rMS-RPBEl gives NbNi2TiZn2 in P-3m1 a near-Fermi-level density of states (DOS, window half-width ≈ 0.2 eV) of 0.431 states/eV per atom. r2SCAN+rVV10 predicts that the (10-4) surface of Ba2GeTe2S2 in P21/m (ending in Ba0.5Te0.5 (out of Ba2GeTe2S2) over half a plane of Ba2GeTe2S2, Ba1.5GeTe1.5S2 (out of Ba2GeTe2S2) and Ba2GeTe2S2, from the bulk band edges) has a surface electron affinity χ of 2.37 eV. r2SCAN with HSE06 band edges gives Ga_In in ordered AgIn0.5Ga0.5S2 in I-4 (growth conditions giving the lowest defect formation energy) a formation energy at the VBM for charge state 0 of 0.08 eV. r2SCAN+rVV10 predicts that the interface between Fe(110) and BaWO4(001) has an interfacial separation of 1.51 angstrom. r2SCAN+rVV10 shifted to the HSE06 gap predicts that FeC6O2N6H8 in C2/m has a static refractive index n(0) of 1.65, an electronic dielectric constant of 2.72, a real part of the complex refractive index at 589 nm of 1.67, a birefringence Δn at long wavelengths of 0.402, a double refraction for 589 nm light of 0.430 and an Abbe's number of 42. SCAN+rVV10 gives FrK2NbO4 in I-42m a directionally averaged hole effective mass (harmonic mean) of 3.034 m_0. r2SCAN with HSE06 band edges predicts that a crystalline W3TiN4 gate on a-HfSiO4 (remark: a learned potential made the glass; doubtful) has a Schottky barrier Φp of 3.84 eV. r2SCAN with HSE06 band edges gives Cu_i in valentinite (antimony trioxide) (growth conditions giving the lowest defect formation energy) a formation energy at the VBM for charge state +1 of -0.28 eV, a formation energy at the VBM for charge state 0 of 2.54 eV and a formation energy at the VBM for charge state -1 of 4.82 eV. r2SCAN+rVV10 gives I2Te2Th in C2/m (at a temperature of 600 K) a cubic-to-harmonic force ratio in percent at classical thermal displacements of 29, a percent 4-phonon contribution to τ⁻¹ of heat-carrying phonons of 22 and an off-diagonal contribution to lattice thermal conductivity in percent of 19. r2SCAN+rVV10 predicts that Pb3SnTe4 in Pm-3m has a theoretical minimum direct energy gap of 0.20 eV and a theoretical band gap including spin-orbit coupling of 0.00 eV. HSE06 + spin-orbit coupling predicts that electrons in the conduction band of Ba2CaS4Sn in P2/m has a thermoelectric power at 900 K and a carrier density of 1e+18 cm⁻³ of -656 uV/K, a thermoelectric power at 900 K and a carrier density of 1e+19 cm⁻³ of -458 uV/K, a thermoelectric power at 900 K and a carrier density of 1e+20 cm⁻³ of -265 uV/K and a thermoelectric power at 900 K and a carrier density of 1e+21 cm⁻³ of -106 uV/K. DFT-r2SCAN gives AgBaF6Y in P-31c a minimum Y–F interatomic distance of 2.18 angstrom, a minimum Ag–F interatomic distance of 2.46 angstrom and a minimum Ba–F interatomic distance of 2.61 angstrom. DFT-r2SCAN predicts that ordered Fe3Sn0.5Si0.5 in P4/mmm has a density of states at the Fermi energy including spin-orbit interaction of 0.60 per eV per atom. DFT-r2SCAN predicts that paired Pd-on-Ti and Ti-on-Pd antisites in L21 InPd2Ti (charge: 0) has an E_f (close antisite pair) of 0.70 eV. DFT-HSE06 predicts that Ag3NbS3Se in R3m has a formation enthalpy of -0.58 eV atom⁻¹. r2SCAN + spin-orbit coupling predicts that holes in Ca2ZrSi4O12 in P21/m has a thermoelectric power at 300 K and a carrier density of 1e+18 cm⁻³ of 695 uV/K, a thermoelectric power at 300 K and a carrier density of 1e+19 cm⁻³ of 496 uV/K, a thermoelectric power at 300 K and a carrier density of 1e+20 cm⁻³ of 299 uV/K and a thermoelectric power at 300 K and a carrier density of 1e+21 cm⁻³ of 112 uV/K.